{"formula": "YCo5", "sg": "P6/mmm", "xc": "DFT-r2SCAN", "unit cell volume (Z = 1) [Å³]": 82.62}
{"formula": "NaPtCl5", "sg": "C2/c", "xc": "r2SCAN+rVV10", "unit cell volume (28 atoms) [Å³]": 651.8}
{"formula": "KAuICl", "sg": "R3m", "xc": "WC", "unit cell volume (hexagonal axes) [Å³]": 543.9, "number of atoms in the cell": 12}
{"formula": "YRhWO6", "sg": "P2_1/c", "xc": "DFT-r2SCAN", "conventional cell volume (36 atoms) [Å³]": 425.9}